Computed values

r2SCAN meta-GGA run on Zr12InSn3 (space group P4/mmm) finished: ε2^inter(3 eV) = 14, ε2^inter(5 eV) = 8.6
r2SCAN meta-GGA run on Rb3KAs2O5 (space group Cm) finished: ΔE_hull = 33 meV/atom, atomization energy per atom = 3.79 eV atom⁻¹, calculated density = 3.79 g/cm³
r2SCAN+rVV10 run on amorphous As7Se60S33 (remark: a learned potential made the glass) finished: mass density (ρ) = 3.48 g/cm³
r2SCAN+rVV10 and r2SCAN run on Sn3O4 (tritin tetraoxide) (space group P21/c) finished: frequency of the strongest Raman-active phonon = 172 cm^-1, percent area of the most intense Raman band = 42, Raman scattering efficiency S of the strongest mode = 1700 ×10⁻⁹ per cm per sr, differential Raman cross section per unit volume summed over all lines = 4200 ×10⁻⁹ per cm per sr, isotropic average of the electronic dielectric tensor = 5.61
HSE06 hybrid DFT run on Rb4Mg3H10 (space group Cmce), potassium at the rubidium position, 8f site at (0, 0.04, 0.36) finished: ε(+2/0) − Ev = 1.51 eV, Ec − ε(+2/0) = 2.95 eV
PET-OMAD-S (machine-learned potential) run on La2Ni4Sb2CN (space group C2/m), +1.5% [010] uniaxial strain finished: atomic volume = 16.3 Å3/atom
r2SCAN meta-GGA run on Ti3Co2Ga3 (space group P-62m) finished: elastic constant C11 = 255 GPa, elastic constant C12 = 102 GPa, elastic constant C13 = 92.2 GPa, elastic constant C33 = 222 GPa, elastic constant C44 = 101 GPa
r2SCAN+rVV10 run on VSI (space group P21/m) finished: ħω_p = 1.39 eV, Fermi velocity vF (rms) = 2.69 ×10⁵ m/s, bulk resistivity × electron mean free path = 70.4 ×10⁻¹⁶ Ω m², min. plasma freq. = 0.83 eV, largest intraband plasma frequency = 1.72 eV, ρλ product along the best axis = 48.6 ×10⁻¹⁶ Ω m²